{"compound": "ScHfCu4", "space_group": "P4/mmm", "method": "r²SCAN", "on-site magnetic moment m_Hf [μ_B]": 0.12}
{"compound": "SrUP2S8", "space_group": "P42/mbc", "method": "r2SCAN+rVV10", "on-site magnetic moment m_U [μ_B]": 1.93}
{"compound": "NaNpP2O7", "space_group": "C2", "method": "r²SCAN", "on-site magnetic moment m_Np [μ_B]": 3.44}
{"compound": "CoFe5(PO4)6", "space_group": "R3", "method": "r2SCAN+U", "on-site magnetic moment m_Co [μ_B]": -3.02}
{"compound": "Y2Ni17", "space_group": "R-3m", "method": "r²SCAN", "on-site magnetic moment m_Y [μ_B]": -0.09}
{"compound": "La5Pb3S", "space_group": "P63/mcm", "method": "r²SCAN", "on-site magnetic moment m_Pb [μ_B]": -0.04}
{"compound": "antiperovskite Fe3RhN", "space_group": "Pm-3m", "method": "r²SCAN", "on-site magnetic moment m_Fe [μ_B]": 2.74, "on-site magnetic moment m_Rh [μ_B]": 1.01, "on-site magnetic moment m_N [μ_B]": 0.05}
{"compound": "NaTl2IrO6", "space_group": "R3", "method": "r²SCAN", "on-site magnetic moment m_Ir [μ_B]": 0.84}
{"compound": "CsCeBeSe4", "space_group": "P21/m", "method": "r2SCAN+rVV10", "on-site magnetic moment m_Ce [μ_B]": 0.25}
{"compound": "AgMnO3", "space_group": "Cmmm", "method": "r2SCAN+U", "on-site magnetic moment m_Mn [μ_B]": 2.69}
{"compound": "Sr3SnN", "space_group": "Pm-3m", "method": "r2SCAN+rVV10", "on-site magnetic moment m_Sn [μ_B]": 0.21}
{"compound": "ScRh2Bi", "space_group": "Fm-3m", "method": "r²SCAN", "on-site magnetic moment m_Rh [μ_B]": 0.29, "on-site magnetic moment m_Bi [μ_B]": 0.04}